According to PBE+D3, ScTiAsSe2 (space group R3m) has a unit cell volume (hexagonal axes, Z = 3) of 310.5 Å³. According to r2SCAN meta-GGA, the calcium iron silicide CaFe₂Si₂ (space group I4/mmm, No. 139) has a unit cell volume of 158.0 Å³ and a number of formula units Z of 2. According to HSE06 hybrid DFT, the barium strontium iron carbide BaSrFe₂C₆ (space group Fm3̄m, No. 225) (remark: doubtful) has a unit cell volume of 509.0 Å³ and a number of atoms in the cell of 40. At the r2SCAN meta-GGA level, Fr4OCl2 (space group I4/mmm) shows a unit cell volume of 615.9 Å³ and a number of formula units Z of 2.